HSE06 with r²SCAN's spin-orbit shift run on 2D heterostructure LaOBr/HfSe3 finished: calculated bandgap of HfSe3 = 1.05 eV, calculated bandgap of LaOBr = 5.54 eV